DFT results

[r2SCAN+rVV10] SiCaTiAlOx glass (Si:Ca:Ti:Al = 58:16:15:11) (remark: a learned potential made the glass): dens. = 2.72 g cm⁻³
[r2SCAN meta-GGA] Hf2NZn [Cmcm]: mass per unit volume = 12.11 g cm⁻³, energy relative to the most stable decomposition products = 41 meV atom⁻¹, crystal binding energy relative to isolated atoms = 5.84 eV per atom, total density of states (TDOS) at EF = 0.39 per eV per atom
[r2SCAN+rVV10] MnTe3Y [C2/m]: mass per unit volume = 6.19 g cm⁻³, energy relative to the most stable decomposition products = 38 meV atom⁻¹, crystal binding energy relative to isolated atoms = 4.10 eV per atom, total density of states (TDOS) at EF = 0.26 per eV per atom
[r2SCAN meta-GGA] Ti5FeSb6 [P-3m1]: mass per unit volume = 6.59 g cm⁻³, energy relative to the most stable decomposition products = 28 meV atom⁻¹, crystal binding energy relative to isolated atoms = 4.07 eV per atom, total density of states (TDOS) at EF = 0.63 per eV per atom
[HSE06 hybrid DFT] AsB5P2Sb2 [P1], P1 site ordering, fraction of unlike pairs = 56%: mass per unit volume = 5.067 g cm⁻³, nearest-neighbor distance averaged over all atoms = 2.029 Å, a = 5.924 Å, b-axis length = 5.948 Å, lattice constant c = 9.059 Å
[r2SCAN+U] Hf3O16V4 [P-1], spin polarization neglected: mass per unit volume = 6.50 g cm⁻³
[r2SCAN meta-GGA] GaGeMo [P3_212]: mass per unit volume = 8.78 g cm⁻³, energy relative to the most stable decomposition products = 20 meV atom⁻¹, crystal binding energy relative to isolated atoms = 4.26 eV per atom, total density of states (TDOS) at EF = 0.62 per eV per atom
[r2SCAN+rVV10] CdO3Pd [R-3]: mass per unit volume = 7.35 g cm⁻³, energy relative to the most stable decomposition products = 46 meV atom⁻¹, crystal binding energy relative to isolated atoms = 3.72 eV per atom
[r2SCAN meta-GGA] MnNi4 [I4/m]: mass per unit volume = 8.66 g cm⁻³, energy relative to the most stable decomposition products = 54 meV atom⁻¹, crystal binding energy relative to isolated atoms = 4.48 eV per atom, total density of states (TDOS) at EF = 0.73 per eV per atom
[r2SCAN+rVV10] amorphous Ge46Te54 oxide (remark: a learned potential made the glass): dens. = 4.97 g cm⁻³
[r2SCAN+D4] 2H-Te2W [P6_3/mmc]: mass per unit volume = 9.38 g cm⁻³ [measured: Te2W (Pmn21): density = 9.43 g/cm³]
[r2SCAN+rVV10] O5TaV [P4/n]: mass per unit volume = 5.86 g cm⁻³, energy relative to the most stable decomposition products = -13 meV atom⁻¹, crystal binding energy relative to isolated atoms = 6.77 eV per atom
[r2SCAN+U] Fe23O25 [P-1]: mass per unit volume = 5.63 g cm⁻³ [measured: Fe0.92O (alloy, wustite, NaCl type, Fm-3m): density = 5.624 g/cm³]
[r2SCAN meta-GGA] Al2RhO5 [P-1]: mass per unit volume = 4.77 g cm⁻³, energy relative to the most stable decomposition products = 141 meV atom⁻¹, crystal binding energy relative to isolated atoms = 5.64 eV per atom
[r2SCAN+rVV10] amorphous Si55Ge45 oxide (remark: a learned potential made the glass; the cells have voids): dens. = 2.83 g cm⁻³
[vdW-DF3-opt2] Cs2GeHgTe4 [I-42m]: mass per unit volume = 5.81 g cm⁻³, energy relative to the most stable decomposition products = 10 meV atom⁻¹
[r2SCAN meta-GGA] LiTl4F5 [I4/m]: mass per unit volume = 8.38 g cm⁻³, energy relative to the most stable decomposition products = 11 meV atom⁻¹, crystal binding energy relative to isolated atoms = 3.56 eV per atom
[r2SCAN meta-GGA] BaRa2In3Si3H3 [R3]: mass per unit volume = 5.792 g cm⁻³, nearest-neighbor distance averaged over all atoms = 2.317 Å, a = 7.847 Å, lattice constant c = 16.47 Å, avg. 1NN shell distance (In site) = 1.960 Å
[r2SCAN+rVV10] amorphous Hf69Sc31 oxide (remark: a learned potential made the glass): mass density ρm = 7.825 g cm⁻³, E = 134 GPa, average cation coordination number = 6.21, mean bond length = 2.103 Å, ΔEf = -3.74 eV per atom
[r2SCAN+rVV10] amorphous Si43La24Nb19Al14 oxide (remark: a learned potential made the glass): dens. = 4.00 g cm⁻³
[a learned potential] SrSiTaOx glass (Sr:Si:Ta = 47:37:16): ρ_mass = 4.444 g cm⁻³, atomic density (N) = 65.743 atoms/nm³, average cation coordination number = 5.699
[r2SCAN meta-GGA] BNi2 [Fm-3m]: mass per unit volume = 7.62 g cm⁻³, energy relative to the most stable decomposition products = 38 meV atom⁻¹, crystal binding energy relative to isolated atoms = 5.42 eV per atom, total density of states (TDOS) at EF = 0.40 per eV per atom [measured: BNi2 (CuAl2 type, I4/mcm): density = 7.9 g/cm³]
[r2SCAN meta-GGA] ZnAuF3 [P42/mmc]: mass per unit volume = 6.21 g cm⁻³, energy relative to the most stable decomposition products = 197 meV atom⁻¹, crystal binding energy relative to isolated atoms = 3.18 eV per atom
[r2SCAN meta-GGA] Ru2Co2Al7 [C2/m]: mass per unit volume = 5.565 g cm⁻³, nearest-neighbor distance averaged over all atoms = 2.425 Å, a = 6.331 Å, b-axis length = 7.473 Å, lattice constant c = 6.600 Å, cell angle beta (conventional cell) = 103.5 °
[r2SCAN meta-GGA] Mg2Ta2O5 [Im-3m]: mass per unit volume = 8.34 g cm⁻³, energy relative to the most stable decomposition products = 152 meV atom⁻¹, crystal binding energy relative to isolated atoms = 6.40 eV per atom, total density of states (TDOS) at EF = 0.41 per eV per atom
[r2SCAN+rVV10] Ba2OSe [P4/nmm]: mass per unit volume = 5.28 g cm⁻³, energy relative to the most stable decomposition products = 29 meV atom⁻¹, crystal binding energy relative to isolated atoms = 5.08 eV per atom
[r2SCAN+rVV10] SiGeMgOx glass (Si:Ge:Mg = 56:24:20) (remark: a learned potential made the glass): dens. = 2.88 g cm⁻³
[r2SCAN+U] O47W17 [P2/m]: mass per unit volume = 7.42 g cm⁻³
[r2SCAN+rVV10] As2Cs2In2O [C2/m]: mass per unit volume = 5.36 g cm⁻³, energy relative to the most stable decomposition products = -23 meV atom⁻¹, crystal binding energy relative to isolated atoms = 3.21 eV per atom
[GGA-PBEsol] Bi4NbTi4 [I4/m]: mass per unit volume = 9.32 g cm⁻³, energy relative to the most stable decomposition products = -10 meV atom⁻¹, total density of states (TDOS) at EF = 0.79 per eV per atom
[r2SCAN meta-GGA] Fe4Sb4Ta3Ti [P-43m]: mass per unit volume = 10.44 g cm⁻³, energy relative to the most stable decomposition products = 27 meV atom⁻¹, crystal binding energy relative to isolated atoms = 4.99 eV per atom, total density of states (TDOS) at EF = 0.39 per eV per atom
[r2SCAN meta-GGA] AlGe5Mo3 [C2], spin polarization neglected: mass per unit volume = 8.32 g cm⁻³, total density of states (TDOS) at EF = 0.363 per eV per atom